DFT results

We ran r2SCAN+rVV10 on Be(PF6)F [#148] and found that its cell volume V (hexagonal axes) is 2083 Å³ and its number of formula units Z is 18.
When Mn3Fe5Co8 [R-3m] is calculated with r2SCAN, the volume of the conventional unit cell (hexagonal axes, Z = 3) is 551.5 Å³ and the volume per atom is 11.49 Å³.
When Al2B3N2P3 [#8] is calculated with LDA, the unit cell volume (20 atoms) is 232.8 Å³.
When TiMnIrAl [#119] is calculated with r2SCAN, the cell volume (8 atoms) is 115.2 Å³.
When Ag2CuNiF6 [#14] is calculated with r2SCAN+U, the volume of the conventional unit cell is 244.6 Å³ and the number of atoms in the cell is 20.
We ran MACE-MPA-0 (machine-learned potential) on Cs2IrCl4Br2 [#139] and found that its conventional cell volume (Z = 2) is 628.4 Å³.
When Cd3ZnSTeSe2 [#38] is calculated with BEEF-vdW, the unit cell volume is 471.3 Å³ and the number of formula units Z is 2.
We ran r2SCAN on Gd3Ni6Ga2 [#229] and found that its cell volume V is 700.9 Å³ and its number of atoms in the cell is 44.
When NaGdPo2 [R-3m] is calculated with r2SCAN+rVV10, the volume of the unit cell (hexagonal axes, 12 atoms) is 406.0 Å³.
We ran HSE06+D3(BJ) on Hf2Te5Se [#6] and found that its unit cell volume is 205.8 Å³ and its number of atoms in the cell is 8.
We ran PBE on InAl4BN6 [#156] and found that its unit cell volume is 128.8 Å³ and its number of formula units Z is 1.
When BaNi2In2 [#129] is calculated with r2SCAN, the conventional cell volume is 224.3 Å³, the number of atoms in the cell is 10 and the volume per atom is 22.43 Å³.
When Li6Ca3MgP2N8 [Pm] is calculated with r2SCAN, the cell volume V is 211.0 Å³ and the number of formula units Z is 1.
When CdZn2Se2Te [#156] is calculated with PBEsol, the volume of the conventional unit cell (Z = 1) is 156.1 Å³ and the volume per atom is 26.01 Å³.
We ran r2SCAN on rubidium hexafluorogermanate [#43] and found that its volume of the unit cell is 1385 Å³, its number of formula units Z is 8 and its volume per atom is 19.23 Å³.
We ran PBEsol on Nb5MoN6 [P-6m2] and found that its volume of the conventional unit cell is 126.3 Å³, its number of atoms in the cell is 12 and its volume per atom is 10.52 Å³.
When gallium phosphide is calculated with TPSS, the unit-cell volume is 164.8 Å³ and the number of atoms in the cell is 8.
We ran mBEEF on In4GeSb2S [I-42m] and found that its volume of the conventional unit cell (16 atoms) is 506.3 Å³.
We ran r2SCAN on Ti3CO3 [#11] and found that its unit cell volume is 149.0 Å³ and its number of formula units Z is 2.
When BeCu2GeSe4 [#121] is calculated with HSE06, the volume of the unit cell is 327.2 Å³ and the number of atoms in the cell is 16.
When YbNiAl2 [Cmcm] is calculated with r2SCAN, the volume of the unit cell (Z = 4) is 281.3 Å³.
We ran r2SCAN+rVV10 on CsZnCoTe3 [#20] and found that its unit-cell volume is 786.5 Å³, its number of atoms in the cell is 24 and its volume per atom is 32.77 Å³.
We ran PBEsol on silver indium selenide [#31] and found that its volume of the unit cell is 220.4 Å³, its number of atoms in the cell is 8 and its volume per atom is 27.56 Å³.
We ran r2SCAN on Ga4Al3N7 [#160] and found that its unit cell volume (hexagonal axes, Z = 3) is 373.3 Å³ and its volume per atom is 8.889 Å³.